Calculated properties

Formula; Symmetry; Method; Reflectance (450 nm) [%]; Reflectance (550 nm) [%]; Reflectance (633 nm) [%]; Reflectance (650 nm) [%]
ScZrPTe; R3m; r²SCAN; 37; 37; 39; 41
Ag3ZnGa; C2/m; r²SCAN; 69; 73; 71; 70